First-principles data

compound, space group, method, remark, result
Ag₂CdSiTe₃S, "Cm, monoclinic", r2SCAN+rVV10 and r2SCAN, signs depend on the cell's orientation, piezoelectric coefficient d31 -3.1 pC/N; piezoelectric coefficient d32 4.0 pC/N; piezoelectric coefficient d33 -0.5 pC/N; piezoelectric coefficient d35 0.7 pC/N
BaSrCaSeO6, F-43m, DFT-r2SCAN, -, non-SOC r2SCAN band gap 3.28 eV